DFT results

| crystal | symmetry | case | experimental value | functional | remark | result |
|---|---|---|---|---|---|---|
| Y2NiPd | Pmc21 | - | - | r²SCAN | - | Y 4d PDOS at E_F (states/eV/Y atom) 0.88; Ni 3d PDOS at E_F (states/eV/Ni atom) 0.32; Pd 4d PDOS at E_F (states/eV/Pd atom) 0.10 |
| NaCl-type yttrium monosulphide | - | - | density = 4.92 g/cm³ (cubic) | r²SCAN | - | crystallographic density D_x 4.76 g cm⁻³; cohesive energy 5.80 eV atom⁻¹; DOS at E_F 0.448 per eV per atom |
| AgInSbS4 | Imma | - | - | r²SCAN | has imaginary modes; without LO-TO splitting | highest optical phonon frequency at Γ 331 cm^-1 |
| Al38VN39 | P31m | - | - | r²SCAN | - | formation energy from the elements -1.6 eV atom⁻¹ |
| BaPt5Au7 | Imm2 | - | - | r²SCAN | - | Ba 5d PDOS at E_F (states/eV/Ba atom) 0.14; Pt 5d PDOS at E_F (states/eV/Pt atom) 0.64; Au 5d PDOS at E_F (states/eV/Au atom) 0.13 |
| V3MoSe2Te6 | P3m1 | - | - | SCAN+rVV10 | - | magnetization M 0.3 μB/atom |
| Ba3MgO4 | Cmmm | - | - | PBEsol+D3 | without LO-TO splitting | highest optical phonon frequency at Γ 468 cm^-1 |
| Mn16NiRh15Si16 | Cm | - | - | r²SCAN | - | maximum on-site magnetic moment 3.77 μB; magnetic polarization J 1.07 T; spin polarization ratio at the Fermi energy (absolute value) 17 %; lowest energy among non-FM spin configurations, referenced to FM 22 meV per magnetic atom |
| BaCu2SiTe4 | P3121 | temperature: 600, bands: hse06, carriers: electrons, doping: 19 | - | AMSET without the carriers' screening of phonons (r2SCAN's bands fitted to HSE06's, with spin-orbit coupling) | - | μ_n at 600 K from AMSET 26 cm²/Vs; electron mobility μ_e at 600 K along the second-highest-mobility axis (AMSET) 29 cm²/Vs; relative contribution of polar optical phonons to electron scattering in the pure crystal at 600 K 98 %; 1/τ_POP (electrons, pure crystal, 600 K) 86.2 per ps; electron drift mobility μ computed using AMSET at a carrier density of 10¹⁹ cm⁻³ and 600 K 22 cm²/Vs; AMSET n-type conductivity at 600 K for n = 10¹⁹ cm⁻³ 35 S/cm |
| C10H12As2 | P-1 | - | - | r2SCAN+D3(BJ) | doubtful: two programs disagree under rVV10 | directionally averaged hole effective mass (harmonic mean) 4.046 m₀ |
| Sr2NiSbO6 | I4/m | - | - | r2SCAN+U | - | vibrational Helmholtz free energy at 50 K 58 meV per atom; vibrational Helmholtz free energy at 100 K 56 meV per atom; vibrational Helmholtz free energy at 200 K 46 meV per atom; vibrational Helmholtz free energy at 298 K 27 meV per atom; vibrational Helmholtz free energy at 600 K -67 meV per atom; vibrational Helmholtz free energy at 1000 K -250 meV per atom |
| Cd2SnGeP4 | I-4 | - | - | r²SCAN | without LO-TO splitting | highest optical phonon frequency at Γ 366 cm^-1 |
| Cu2TaNiS4 | P-42m | double counting: fixed, bands: pbesol, kelvin: 600 | - | PBEsol+DMFT at 600 K with a fixed double counting | - | share of the density of states projected onto magnetic ions at the poorer gap edge in dynamical mean-field theory (0 if there is no gap or a wide band sets it) 32 % |
| V6GeSb | Pm-3 | - | - | r²SCAN | - | bulk modulus B_0 192 GPa |
| monoclinic zinc diphosphide | - | - | - | r2SCAN with spin–orbit coupling | The undoped crystal's own electrons and holes change the coefficient by 10 μV/K or more up to 10¹⁸ per cm³ at 900 K, and the second set's often at heavier doping and lower temperature too. Those values hang on the gap, and on giving electrons and holes the same relaxation time. r2SCAN usually makes a gap too narrow. HSE06 gives these bands a gap of 1.45 eV | intrinsic σ/τ along the most conductive axis at 600 K 0.0017 ×10¹⁸ per Ω m s; intrinsic σ/τ along the most conductive axis at 900 K 0.078 ×10¹⁸ per Ω m s; undoped σ/τ along the second-best conducting axis at 600 K 0.00022 ×10¹⁸ per Ω m s; undoped σ/τ along the second-best conducting axis at 900 K 0.0080 ×10¹⁸ per Ω m s; intrinsic conductivity per relaxation time σ/τ at 600 K along the least conductive axis 9.2e-05 ×10¹⁸ per Ω m s; intrinsic conductivity per relaxation time σ/τ at 900 K along the least conductive axis 0.0036 ×10¹⁸ per Ω m s |
| cubic double perovskite Ba2BiTaO6 | - | - | - | PBEsol | - | unit-cell edge length a 8.574 Å; crystallographic density D_x 8.015 g cm⁻³; mean nearest-neighbor separation 2.226 Å; d_min(Bi–any atom) 2.303 Å |